First-principles data

Compound, Space group, Functional, Remark, Result
GeSi₇, P4̄m2, PBEsol, -, elastic tensor component C13 60.07 GPa; elastic tensor component C33 151.2 GPa; elastic tensor component C44 72.84 GPa; Hill-averaged Poisson ratio 0.227; calculated Vickers hardness (empirical relation) 9.143 GPa; isotropic aggregate VP 7.903 km s⁻¹
ZrTaC₂ (zirconium tantalum carbide), R3̄m, PBEsol, -, elastic tensor component C13 173.0 GPa; elastic tensor component C33 523.9 GPa; elastic tensor component C44 232.8 GPa; Hill-averaged Poisson ratio 0.213; isotropic aggregate VP 7.338 km s⁻¹; aggregate shear-wave velocity VS 4.433 km s⁻¹
AlB2-type LuB2, P6/mmm, PBEsol, doubtful, elastic tensor component C13 82.96 GPa